First-principles data

Task: estimate the HSE06 result for H in an interstitial position next to Si substituting for Al (Hᵢ–Si_Al) in corundum (aluminium oxide).
Answer: metastable trap level E_t − E_v (+2/+1) 5.67 eV, metastable trap depth E_c − E_t (+2/+1) 2.43 eV, metastable trap level E_t − E_v (+1/0) 4.39 eV and metastable trap depth E_c − E_t (+1/0) 3.71 eV

Task: estimate the HSE06 result for Hf on Si's site next to a vacancy of O in alpha-quartz SiO2 (P3221) (remark: Hf_Si–v_O(+2) may not be converged).
Answer: metastable trap level E_t − E_v (+2/+1) 3.93 eV and metastable trap depth E_c − E_t (+2/+1) 3.85 eV

Q: What does r2SCAN give for a Si monovacancy next to F substituting for O (VSi–FO) in zircon-type ZrSiO₄ (remark: F_O–v_Si can rearrange into a lower defect)?
A: The metastable trap level E_t − E_v (0/-1) is 2.04 eV, the metastable trap level E_t − E_v (-1/-2) is 1.55 eV and the metastable trap level E_t − E_v (-2/-3) is 1.72 eV.